Q: What does HSE give for the Au 4f7/2 XPS peak of eta-AuSn4 (Ccce, #68)?
A: The Fermi-referenced EB is 84.07 eV.

Q: What does r²SCAN give for Ca7Sb3N2 (Cmmm, #65)?
A: The enthalpy of formation is -1.19 eV per atom.

Q: What does r2SCAN+rVV10 give for C13H15CdI2N5 (P-1, #2)?
A: The first-neighbor distance r(C–H) is 1.08 Å, the N–N nearest-neighbor distance is 1.30 Å, the first-neighbor distance r(C–N) is 1.33 Å, the C–C nearest-neighbor distance is 1.36 Å, the first-neighbor distance r(Cd–N) is 2.25 Å and the first-neighbor distance r(Cd–I) is 2.73 Å.

Task: estimate the r²SCAN result for MgRuCuZn (Pmmm, #47).
Answer: ε2^inter(3 eV) 15 and ε2^inter(5 eV) 7.4

Q: What does r²SCAN give for SrLaIn6 (P4/mmm, #123) (remark: metallic, and in good metals electrons carry most of the heat)?
A: The bulk modulus divided by modulus of rigidity is 1.69, the longitudinal sound velocity vL is 3.42 km s⁻¹, the shear sound velocity is 1.96 km s⁻¹, the average elastic wave velocity vm is 2.18 km s⁻¹, the θD is 215 K and the minimum lattice thermal conductivity is 0.45 W/(m K).

Task: estimate the r2SCAN+U result for CeAgP4O12 (P21/c, #14).
Answer: enthalpy of formation -2.55 eV per atom

Task: estimate the r²SCAN result for CuMgO2 (Cmme, #67).
Answer: me* 1.10 m_0

Task: estimate the HSE06 + SOC result for Ba2SnSbP (P21/m).
Answer: S (undoped, highest-σ direction, 300 K) -317 μV K⁻¹, S (undoped, highest-σ direction, 600 K) -202 μV K⁻¹, S (undoped, highest-σ direction, 900 K) -171 μV K⁻¹, intrinsic thermopower along the second most conductive direction at 600 K 12 μV K⁻¹ and intrinsic thermopower along the second most conductive direction at 900 K 33 μV K⁻¹

Q: What does vdW-DF2 give for a sheet of Ti3Te2 (I4/mmm) (2 layers)?
A: The cleavage energy Ecl is 0.31 J/m2.

Q: What does r2SCAN+rVV10 give for Au4ICl3 (Cmm2, #35)?
A: The enthalpy of formation is -0.23 eV per atom.

Q: What does r²SCAN give for MnCo2Ga3 (P4/mmm, #123)?
A: The volume is 12.4 A^3/atom.

Q: What does r2SCAN+rVV10 give for Cs3TaS4 (Pnma, #62) (at a temperature of 300 K)?
A: The κph ∥ a is 0.26 W/(m K), the lattice thermal conductivity along the b axis is 0.29 W/(m K) and the κL,c is 0.25 W/(m K).